Simulation summary

Formula; Symmetry; Theory; Cell volume (Z = 2) [Å³]; Volume per atom [Å³]
As2Ni8P; C2/m; r²SCAN; 250.1; 11.37